Simulation summary

We ran r2SCAN meta-GGA on LiGdHfO₄ (No. 58) (remark: the magnetic order is undecided) and found that its magnetization M is 1.00 Bohr magnetons per atom.

We ran HSE06 hybrid DFT on Ni at the Au position (Ni_Au) in HfAuIn (No. 187) (substituted fraction x = 1/12) (remark: doubtful: the cells may differ in a second way, such as a distortion that only some of them made, so their differences needn't come from the stated change) and found that its density of states N(E) averaged over approximately E_F ± 0.4 eV is 0.394 states/eV per atom.

We ran r2SCAN with HSE06 band edges on an interstitial H atom (Hᵢ) in perovskite CaSnO₃ and found that its E(+/0) - E_VBM is 4.16 eV and its E_CBM - E(+/0) is 0.02 eV.

We ran r2SCAN+rVV10 on C₆H₂Cl₄InN₂S₄ (No. 63) and found that its a-axis hole mass m_h,a is 9.2 m0, its hole effective mass along the c axis is 15 m0 and its hole effective mass along the b axis is 16 m0.

When SrCrO₃ (No. 11) is calculated with r2SCAN+U shifted to the HSE06 gap, the calculated energy difference ΔE (absorption onset minus band gap) is 0.19 eV, the lowest photon energy with direct absorption coefficient α_dir ≥ 10 μm⁻¹ is 2.29 eV, the absorption coefficient at 589 nm from direct transitions is 0.79 per μm and the ideal solar cell efficiency for a 0.5 μm thick absorber with direct absorption only is 20.0 %.

When La₄Mn₂As₅ (No. 164) is calculated with r2SCAN+rVV10, the shortest Mn–As distance is 2.51 Å and the shortest La–As distance is 3.02 Å.

We ran HSE06 + spin-orbit coupling on electrons in CaYBiSe4 (P2/m) and found that its Seebeck coefficient S at T = 900 K and doping concentration 1e+18 cm⁻³ is -620 μV K⁻¹, its Seebeck coefficient S at T = 900 K and doping concentration 1e+19 cm⁻³ is -422 μV K⁻¹, its Seebeck coefficient S at T = 900 K and doping concentration 1e+20 cm⁻³ is -229 μV K⁻¹ and its Seebeck coefficient S at T = 900 K and doping concentration 1e+21 cm⁻³ is -81 μV K⁻¹.

When LiHgPuO₅ (No. 15) is calculated with r2SCAN shifted to the HSE06 gap, the calculated energy difference ΔE (absorption onset minus band gap) is 0.24 eV, the lowest photon energy with direct absorption coefficient α_dir ≥ 10 μm⁻¹ is 2.98 eV, the absorption coefficient at 589 nm from direct transitions is 0.00 per μm and the ideal solar cell efficiency for a 0.5 μm thick absorber with direct absorption only is 7.6 %.

We ran r2SCAN meta-GGA on BiCoSe (No. 198) and found that its electric field gradient V_zz at Bi is 97.0 ×10²¹ V/m², its electric field gradient asymmetry η at the bismuth nucleus is 0.00, its modulus of the bismuth nuclear quadrupole coupling e²Qq/h is 990 MHz, its highest nuclear quadrupole resonance frequency of bismuth is 165 MHz, its electric field gradient V_zz at Co is -2.51 ×10²¹ V/m² and its electric field gradient asymmetry η at the cobalt nucleus is 0.00.

We ran r2SCAN+rVV10 on PrAuSb₂ (No. 129) and found that its average atomic basin volume of praseodymium from Bader analysis is 21.1 Å³, its average atomic basin volume of gold from Bader analysis is 22.2 Å³ and its average atomic basin volume of antimony from Bader analysis is 29.2 Å³.

When P63/mmc MoS2(0001) on P63mc BeO(0001)A is calculated with r2SCAN+rVV10, the W_sep is 0.40 J/m^2, the minimum distance across the interface d_min is 3.03 Å and the dipole-induced potential shift at the interface is -0.04 eV.

We ran r2SCAN+U on trirutile Cr₂MoO₆ (temp. 300 K) and found that its phononic part of the thermal conductivity for heat flow along the crystallographic a axis is 22 W m-1 K-1, its κ_lat (b axis) is 22 W m-1 K-1 and its phonon thermal conductivity parallel to c is 24 W m-1 K-1.

When V₂ZnSi₃ (No. 5) is calculated with r2SCAN meta-GGA (remark: the magnetic order is undecided), the maximum magnetic moment on an individual atom is 0.23 Bohr magnetons, the μ_0M_s is 0.00 T, the magnitude of the spin polarization at the Fermi level is 0.00 % and the ferromagnetic stabilization energy relative to the lowest competing magnetic order is 0.0 meV per magnetic atom.

When Zn₅Ag₃Al₄ (No. 8) is calculated with DFT-LDA, the atomic volume is 14.7 Å^3/atom.

We ran PBE+D3 on CeRu4P12 (Im-3) and found that its atomic volume is 15.1 Å^3/atom.

When Po₃Se₂S₄ (No. 1) is calculated with SCAN+rVV10, the directionally averaged hole effective mass (harmonic mean) is 0.225 m0.

When BaRhIn4 (Pmma) is calculated with r2SCAN meta-GGA, the atomic volume is 25.6 Å^3/atom.

When TaSe2 (P-1) is calculated with r2SCAN+rVV10, the exfoliation energy is 22.7 meV Å⁻², the exfoliation energy per atom is 80 meV atom⁻¹ and the monolayer ionization energy is 5.25 eV.

When the (001) AgInAl₄Te₈ surface (No. 5) (outermost layer Te, subsurface AgAl, from the bulk band edges) is calculated with r2SCAN+rVV10, the conduction band minimum below the vacuum level is 5.09 eV.

When Ba₉In₄H (No. 87) is calculated with r2SCAN meta-GGA, the shear modulus of elasticity is 8.6 GPa, the elastic modulus is 22.5 GPa, the Poisson's ratio ν is 0.30, the D_calc is 4.78 g/cm3, the K is 19.0 GPa and the universal anisotropy index (5G_V/G_R + K_V/K_R − 6) is 0.42.

When the 121Sb Mössbauer spectrum of AgSb₂Te₃ (No. 71) is calculated with r2SCAN+rVV10, the Sb IS vs. InSb is -5.00 mm/s, the quadrupolar coupling constant at the Sb nucleus is 6.45 mm/s, the electric field gradient V_zz at Sb is -14.7 ×10²¹ V/m² and the electric field gradient asymmetry η at the antimony nucleus is 0.02.

When Mo6PCl17 (Imm2) is calculated with r2SCAN+U+rVV10, the magnetization M is 0.00 Bohr magnetons per atom.

When F on O's site next to N on O's site in θ-Al2O3 (C2/m) is calculated with HSE06 hybrid DFT (remark: shallow levels aren't counted), the highest stable q is 2 e and the min. stable charge state is -2 e.

We ran r2SCAN meta-GGA on MoRh₂Cu (No. 59) and found that its electric field gradient V_zz at Cu is 1.63 ×10²¹ V/m², its electric field gradient asymmetry η at the copper nucleus is 0.31, its modulus of the copper nuclear quadrupole coupling e²Qq/h is 8.67 MHz and its highest nuclear quadrupole resonance frequency of copper is 4.41 MHz.

When a neutral P vacancy (site 3 of 3) in Ga7P3As3Sb (Cm) (42-atom cell, from the pure elements) is calculated with r2SCAN meta-GGA, the defect formation enthalpy ΔH_f is 3.71 eV.

We ran r2SCAN meta-GGA on Mg₃NF₃ (No. 221) and found that its bulk modulus K is 120 GPa.

We ran PET-OMAD-S (machine-learned potential) on MgZrSb (No. 129) and found that its elastic stiffness coefficient c44 is 28.41 GPa, its VRH Poisson's ratio is 0.305, its polycrystalline longitudinal sound velocity is 4.372 km/s, its polycrystalline shear wave velocity is 2.315 km/s and its Θ_D (elastic) is 272.0 K.

We ran r2SCAN meta-GGA on Sr2AuO2F (R-3m) (remark: has imaginary modes; without LO-TO splitting) and found that its ω_max(Γ) is 599 cm⁻¹.

When TiPd₄Au₅ (No. 2) is calculated with r2SCAN meta-GGA, the N(E_F) with SOC is 0.49 per eV per atom.

We ran r2SCAN meta-GGA on ZrCoGe3 (Pbcm) and found that its plasma frequency is 2.58 eV, its rms electron group velocity at E_F is 3.11 ×10⁵ m/s, its figure of merit ρ_0λ is 25.1 ×10⁻¹⁶ Ω m², its ω_p,min is 1.91 eV, its largest principal value of ω_p is 2.89 eV and its product of bulk resistivity and mean free path (ρ_0λ) along the optimal axis is 20.8 ×10⁻¹⁶ Ω m².

We ran r2SCAN meta-GGA on Sr₃LaSi₈ (No. 115) and found that its bulk modulus K is 64 GPa.

We ran HSE03 on Mg₆AgSn (No. 123) (remark: doubtful) and found that its density of states N(E) averaged over approximately E_F ± 0.2 eV is 0.382 states/eV per atom.